La3Ge3Si2 (space group Cmcm)
functional: DFT (r2SCAN)
optical reflectivity R at 450 nm: 45 %
optical reflectivity R at 550 nm: 50 %
optical reflectivity R at 633 nm: 56 %
optical reflectivity R at 650 nm: 57 %

BaMgZn2Si2 (space group P-3m1)
functional: DFT (r2SCAN)
optical reflectivity R at 450 nm: 52 %
optical reflectivity R at 550 nm: 50 %
optical reflectivity R at 633 nm: 48 %
optical reflectivity R at 650 nm: 48 %

Cs2TlAg2Br7 (space group I4/mmm)
functional: r2SCAN+rVV10
optical reflectivity R at 450 nm: 4 %
optical reflectivity R at 550 nm: 2 %
optical reflectivity R at 633 nm: 19 %
optical reflectivity R at 650 nm: 24 %

Fe2LaGeSi (space group I4mm)
functional: DFT (r2SCAN)
optical reflectivity R at 450 nm: 41 %
optical reflectivity R at 550 nm: 47 %
optical reflectivity R at 633 nm: 45 %
optical reflectivity R at 650 nm: 46 %

Ca2Pt4InGa3 (space group P-4m2)
functional: DFT (r2SCAN)
optical reflectivity R at 450 nm: 52 %
optical reflectivity R at 550 nm: 70 %
optical reflectivity R at 633 nm: 69 %
optical reflectivity R at 650 nm: 69 %

SrRh2Ge2 (strontium rhodium germanide) (space group I4/mmm)
functional: DFT (r2SCAN)
optical reflectivity R at 450 nm: 45 %
optical reflectivity R at 550 nm: 42 %
optical reflectivity R at 633 nm: 47 %
optical reflectivity R at 650 nm: 48 %

Al4Ti8C3O (space group P-3m1)
functional: DFT (r2SCAN)
optical reflectivity R at 450 nm: 46 %
optical reflectivity R at 550 nm: 48 %
optical reflectivity R at 633 nm: 48 %
optical reflectivity R at 650 nm: 48 %

Cu6GaGe (space group Pmm2)
functional: DFT (r2SCAN)
optical reflectivity R at 450 nm: 56 %
optical reflectivity R at 550 nm: 42 %
optical reflectivity R at 633 nm: 67 %
optical reflectivity R at 650 nm: 71 %

HfNiIr2 (space group P4/mmm)
functional: DFT (r2SCAN)
optical reflectivity R at 450 nm: 57 %
optical reflectivity R at 550 nm: 50 %
optical reflectivity R at 633 nm: 51 %
optical reflectivity R at 650 nm: 53 %

CaRh6SiSb3 (space group P-6m2)
functional: DFT (r2SCAN)
optical reflectivity R at 450 nm: 53 %
optical reflectivity R at 550 nm: 49 %
optical reflectivity R at 633 nm: 50 %
optical reflectivity R at 650 nm: 51 %

Sr3ZnRhO6 (strontium zinc rhodium oxide) (space group R-3c)
functional: DFT (r2SCAN)
optical reflectivity R at 450 nm: 13 %
optical reflectivity R at 550 nm: 12 %
optical reflectivity R at 633 nm: 11 %
optical reflectivity R at 650 nm: 11 %

Ba2Pd3In4Sn (space group P-4m2)
functional: DFT (r2SCAN)
optical reflectivity R at 450 nm: 46 %
optical reflectivity R at 550 nm: 60 %
optical reflectivity R at 633 nm: 68 %
optical reflectivity R at 650 nm: 68 %

Y4Ni2Ga5 (space group P2/m)
functional: DFT (r2SCAN)
optical reflectivity R at 450 nm: 49 %
optical reflectivity R at 550 nm: 54 %
optical reflectivity R at 633 nm: 60 %
optical reflectivity R at 650 nm: 61 %

Cu3Si (tricopper silicide) (space group Cmmm)
functional: DFT (r2SCAN)
optical reflectivity R at 450 nm: 66 %
optical reflectivity R at 550 nm: 69 %
optical reflectivity R at 633 nm: 69 %
optical reflectivity R at 650 nm: 69 %

intermetallic LaCo (space group R-3m)
functional: r2SCAN+rVV10
optical reflectivity R at 450 nm: 53 %
optical reflectivity R at 550 nm: 56 %
optical reflectivity R at 633 nm: 52 %
optical reflectivity R at 650 nm: 52 %

CaNiZn2 (space group Cmcm)
functional: DFT (r2SCAN)
optical reflectivity R at 450 nm: 56 %
optical reflectivity R at 550 nm: 61 %
optical reflectivity R at 633 nm: 63 %
optical reflectivity R at 650 nm: 64 %

Hf4Co7Si6 (space group Im-3m)
functional: DFT (r2SCAN)
optical reflectivity R at 450 nm: 52 %
optical reflectivity R at 550 nm: 49 %
optical reflectivity R at 633 nm: 58 %
optical reflectivity R at 650 nm: 59 %

ScHf2Ni4Ge4 (scandium hafnium nickel germanide) (space group Immm)
functional: DFT (r2SCAN)
optical reflectivity R at 450 nm: 49 %
optical reflectivity R at 550 nm: 48 %
optical reflectivity R at 633 nm: 50 %
optical reflectivity R at 650 nm: 51 %

ScRe2O6 (scandium rhenium oxide) (space group P21/c)
functional: DFT (r2SCAN)
optical reflectivity R at 450 nm: 14 %
optical reflectivity R at 550 nm: 18 %
optical reflectivity R at 633 nm: 40 %
optical reflectivity R at 650 nm: 41 %

Ni2CuB (nickel copper boride) (space group C2/m)
functional: DFT (r2SCAN)
optical reflectivity R at 450 nm: 50 %
optical reflectivity R at 550 nm: 60 %
optical reflectivity R at 633 nm: 65 %
optical reflectivity R at 650 nm: 66 %

MgZn2Cr3O8 (magnesium zinc chromium oxide) (space group R-3m)
functional: r2SCAN+U
optical reflectivity R at 450 nm: 15 %
optical reflectivity R at 550 nm: 13 %
optical reflectivity R at 633 nm: 12 %
optical reflectivity R at 650 nm: 12 %

Zr3HfAs2P2 (space group P3m1)
functional: DFT (r2SCAN)
optical reflectivity R at 450 nm: 43 %
optical reflectivity R at 550 nm: 48 %
optical reflectivity R at 633 nm: 48 %
optical reflectivity R at 650 nm: 49 %

Rh3Pt4 (space group Immm)
functional: DFT (r2SCAN)
optical reflectivity R at 450 nm: 74 %
optical reflectivity R at 550 nm: 77 %
optical reflectivity R at 633 nm: 79 %
optical reflectivity R at 650 nm: 79 %

AgSn2Bi (space group P4/mmm)
functional: r2SCAN+rVV10
optical reflectivity R at 450 nm: 78 %
optical reflectivity R at 550 nm: 80 %
optical reflectivity R at 633 nm: 79 %
optical reflectivity R at 650 nm: 79 %